Simulation summary

With r2SCAN, we obtain for LaCuO3 (P21/c) an E_hull of 130 meV per atom, a cohesion energy of 5.41 eV atom⁻¹ and a mass density of 5.55 g/cc.

Calculations on Ca3La2Si4 (P21/c) with r2SCAN yield an E_hull of 6 meV per atom, a cohesion energy of 4.36 eV atom⁻¹ and a mass density of 3.59 g/cc.

Calculations on K2AlCl4F (P4/mmm) with r2SCAN+rVV10 yield an E_hull of 14 meV per atom, a cohesion energy of 3.91 eV atom⁻¹ and a mass density of 2.30 g/cc.

With r2SCAN+U, we obtain for LiNpClF4 (C2/m) an E_hull of 19 meV per atom and a mass density of 4.93 g/cc.

With r2SCAN, we obtain for Na5RhO4 (C2/m) an E_hull of 27 meV per atom, a cohesion energy of 3.55 eV atom⁻¹ and a mass density of 3.30 g/cc.

Calculations on Na8Sb2S (C2/m) with r2SCAN+rVV10 yield an E_hull of 40 meV per atom, a cohesion energy of 2.33 eV atom⁻¹, a mass density of 2.65 g/cc and a ΔHf (incl. SOC) of -0.715 eV atom⁻¹.

Calculations on C7H12O2 (P21) with r2SCAN+rVV10 yield an E_hull of 109 meV per atom, a cohesion energy of 4.49 eV atom⁻¹ and a mass density of 1.26 g/cc.

Calculations on PrPoCl (P4/nmm) with r2SCAN+rVV10 (remark: 4f levels left out) yield an E_hull of 0.0 meV per atom, a mass density of 7.40 g/cc and a ΔHf (incl. SOC) of -1.992 eV atom⁻¹.

Calculations on C8H22N2O7 (P21) with r2SCAN+rVV10 yield an E_hull of 88 meV per atom, a cohesion energy of 4.24 eV atom⁻¹ and a mass density of 1.40 g/cc.

Calculations on Ba2HgO2Br2 (C2/m) with r2SCAN+rVV10 yield an E_hull of 0.0 meV per atom, a cohesion energy of 4.20 eV atom⁻¹, a mass density of 6.10 g/cc and a ΔHf (incl. SOC) of -2.225 eV atom⁻¹.

With r2SCAN, we obtain for Ba2HfF8 (Pnma) an E_hull of 0.0 meV per atom, a cohesion energy of 5.82 eV atom⁻¹, a mass density of 6.23 g/cc and a ΔHf (incl. SOC) of -4.230 eV atom⁻¹.

Calculations on Mn2Nb3VO12 (Pc) with r2SCAN+U yield an E_hull of 9 meV per atom and a mass density of 5.11 g/cc.

Calculations on AgCuCl4 (C2/c) with r2SCAN+U+rVV10 yield an E_hull of 8 meV per atom and a mass density of 3.76 g/cc.

With r2SCAN+rVV10, we obtain for TlAgTcBr6 (P312) an E_hull of 64 meV per atom, a cohesion energy of 2.94 eV atom⁻¹, a mass density of 5.15 g/cc and a ΔHf (incl. SOC) of -0.582 eV atom⁻¹.

Calculations on BaCoSiO4 (P63) with r2SCAN+U yield an E_hull of 17 meV per atom and a mass density of 4.58 g/cc.

Calculations on CsK3Cu2As2 (Pm) with r2SCAN+rVV10 yield an E_hull of 16 meV per atom, a cohesion energy of 2.67 eV atom⁻¹ and a mass density of 3.80 g/cc.

Calculations on MnP4O11 (P21/c) with r2SCAN+U yield an E_hull of 0.0 meV per atom and a mass density of 2.65 g/cc.

With r2SCAN+U, we obtain for FeCm2SbO7 (Imma) an E_hull of 1 meV per atom, a mass density of 9.18 g/cc, a net magnetic moment of 0.00 μB per formula unit and a ΔHf (incl. SOC) of -2.625 eV atom⁻¹.

With r2SCAN, we obtain for EuAl2S4 (Cccm) an E_hull of 0.0 meV per atom, a cohesion energy of 4.69 eV atom⁻¹ and a mass density of 3.43 g/cc.

Calculations on TbAgTe2 (P-421m) with r2SCAN+rVV10 (remark: 4f levels left out) yield an E_hull of 0.0 meV per atom, a mass density of 7.39 g/cc and a ΔHf (incl. SOC) of -1.070 eV atom⁻¹.

With r2SCAN, we obtain for SrBiO2(NO3) (Cm) an E_hull of 0.0 meV per atom, a cohesion energy of 4.38 eV atom⁻¹, a mass density of 5.41 g/cc and a ΔHf (incl. SOC) of -1.449 eV atom⁻¹.

With r2SCAN+rVV10, we obtain for NaLaSn2Se4 (P2/m) an E_hull of 74 meV per atom, a cohesion energy of 4.06 eV atom⁻¹, a mass density of 5.38 g/cc and a ΔHf (incl. SOC) of -1.165 eV atom⁻¹.

With r2SCAN+rVV10, we obtain for C2H6AlCl3Te (Pbcm) an E_hull of 75 meV per atom, a cohesion energy of 3.69 eV atom⁻¹, a mass density of 2.33 g/cc and a ΔHf (incl. SOC) of -0.643 eV atom⁻¹.

With r2SCAN+rVV10, we obtain for RbCaSb (P4/nmm) an E_hull of 0.0 meV per atom, a cohesion energy of 2.94 eV atom⁻¹, a mass density of 3.40 g/cc and a ΔHf (incl. SOC) of -0.991 eV atom⁻¹.